Simulation summary

At the DFT (r2SCAN) level, monoclinic Ba2In2Ga (C2/m) shows an ωp of 2.15 eV, a root mean square (RMS) electron velocity on the Fermi surface of 3.45 ×10⁵ m/s, a ρ0λ product of 38.8 ×10⁻¹⁶ Ω m², an ωp,min of 1.18 eV, a maximum Drude plasma frequency of 2.93 eV and a ρλ product along the best axis of 21.3 ×10⁻¹⁶ Ω m².
According to r2SCAN+U, monoclinic TiVO4 (C2/m) has a % change in a per 1% change in cell volume of 0.36, a Δb/b (%) per 1% ΔV/V of 0.34 and a relative change in cell parameter c (%) for a relative volume change of 1% of 0.27.
At the DFT (r2SCAN) level, orthorhombic CuCrRhSe4 (Imma) shows a DOS(EF) of 0.42 per eV per atom.
At the SCAN level, tetragonal BeCu2F4 (I-42m) shows a cell volume per atom of 11 A^3/atom.
According to r2SCAN's bands fitted to HSE06's (with spin-orbit coupling), MgCd4Se5 (I-4) has a SOC-included HSE06 gap of the input bands of 1.81 eV.
At the DFT (r2SCAN) level, rhombohedral RbIn3Cr2O8(OH)6 (R-3m) shows a high-frequency dielectric constant of 3.12, a lattice contribution to the static dielectric constant of 3.78, a real part of the refractive index of 1.77, a linear birefringence of 0.020, a reflectance R (hν < Eg) of 0.077 and an electronic dipole polarizability of 31.6 Å³ per formula unit.
At the DFT (r2SCAN) level, tetragonal PbTiO3 (P4mm) shows a formation energy of -2.5 eV per atom. Measurements on PbTiO3 (P4mm) find a formation enthalpy of -1198.7 kJ/mol (macedonite, 298.15 K).
According to r2SCAN+rVV10, cubic BaAuP (P213) has an electron occupation of the 5p subshell per barium atom of 6.0, a VBM-referenced center of mass of the occupied Ba 5p partial DOS of -13.57 eV, an electron occupation of the 5d subshell per gold atom of 9.7, a VBM-referenced center of mass of the occupied Au 5d partial DOS of -4.79 eV, an electron occupation of the 3p subshell per phosphorus atom of 4.5 and a VBM-referenced center of mass of the occupied P 3p partial DOS of -2.88 eV.
At the r2SCAN with HSE06's shift level, amorphous 33.1La2O3·24.4Ta2O5·42.5GeO2 (remark: a learned potential made the glass) shows a calculated Eg (Tauc) of 5.115 eV and a n at 633 nm of 1.995.
According to r2SCAN with HSE06 band edges, the point defect B_{Ge} in monoclinic Ge7Si9 (Pm) (1b site (0.38, 0.5, 1.0)) has a transition level ε(0/−) measured from the VBM of 0.02 eV and a transition level ε(0/−) measured down from the CBM of 0.97 eV.
At the DFT (r2SCAN) level, tetragonal Y2Pt3AgGa4 (P-4m2) shows an ε″ (interband, 3 eV) of 7.4 and an ε″ (interband, 5 eV) of 7.4.
According to r2SCAN+rVV10, trigonal KNaAg2Se2 (P-3m1) has a formation energy of -0.7 eV per atom.
At the hybrid DFT (HSE06) level, orthorhombic KNb3O6(SeO3)2 (Pbcm) shows a calculated Eg of 3.8 eV.
According to HISS, cubic CaAl2La (Fm-3m) has a lowest optical phonon frequency at Γ (imaginary shown as negative) of 163.1 cm-1.
According to r2SCAN+rVV10 shifted to the HSE06 gap, monoclinic PaHI6 (C2/m) has a n(589 nm) at 25° from the a axis of 2.20, an index of refraction along b at a wavelength of 589 nm of 2.37 and a n at 589 nm along the indicatrix axis 48° from the crystallographic c axis of 2.60.
According to HSE06 with r2SCAN's spin-orbit shift, monolayer WSeS stacked on monolayer MoSeTe has a calculated Eg(MoSeTe) of 1.59 eV and a calculated Eg(WSeS) of 1.90 eV.
According to DFT (r2SCAN), orthorhombic Ag3SBr (Cmcm) has a calculated direct-gap volume deformation potential aV of -1.86 eV and a bulk modulus B of 49.6 GPa.
According to r2SCAN+U, tetragonal CaInCr2O8 (I-4m2) has a Bader volume averaged over Ca sites of 10.9 Å³, a Bader volume averaged over In sites of 11.9 Å³, a Bader volume averaged over Cr sites of 7.2 Å³ and a Bader volume averaged over O sites of 14.7 Å³.
According to HSE06+SOC, electrons in YAgSe2 (P-421m) has a thermopower at 600 K for a doping level of 1e+18 cm⁻³ of -482 μV/K, a thermopower at 600 K for a doping level of 1e+19 cm⁻³ of -289 μV/K, a thermopower at 600 K for a doping level of 1e+20 cm⁻³ of -141 μV/K and a thermopower at 600 K for a doping level of 1e+21 cm⁻³ of -93 μV/K.
At the r2SCAN with HSE06 band edges level, the point defect Tm_{Sr} in monoclinic Ba5SrO6 (C2/m) (growth conditions most conducive to defect formation) (remark: further charges may be stable) shows a formation energy E_f of the defect with charge +1 for a Fermi level at the top of the valence band of -3.03 eV and a formation energy E_f of the defect with charge 0 for a Fermi level at the top of the valence band of 0.45 eV.
At the DFT (r2SCAN) level, tetragonal La3Ni2S6 (I4/mmm) (ε_biax = +2.4% in the (001) plane, all other strains zero) shows an average nearest-neighbor distance ⟨dNN⟩ of 2.612 Å, a minimum distance from Ni to its nearest neighbors of 2.401 Å and a distance from Ni to its farthest first-shell neighbor of 2.401 Å.
At the GW (G₀W₀@r2SCAN) level, orthorhombic La3GaO6 (Cmc21) shows a quasiparticle weight at the valence band maximum of 0.77 and a quasiparticle renormalization factor Z at the CBM of 0.83.
According to r2SCAN+rVV10, monoclinic C7H7N3O (P21/c) has a cell volume per atom of 9 A^3/atom.
According to HSE06+SOC, WC-type NbN has a Seebeck tensor component Saa at room temperature without doping of 4 μV/K, a Seebeck tensor component Saa at 600 K without doping of 25 μV/K, a Seebeck tensor component Saa at 900 K without doping of 49 μV/K, an intrinsic Seebeck coefficient along the c axis at room temperature of 12 μV/K, an intrinsic Seebeck coefficient along the c axis at 600 K of 27 μV/K and an intrinsic Seebeck coefficient along the c axis at 900 K of 44 μV/K.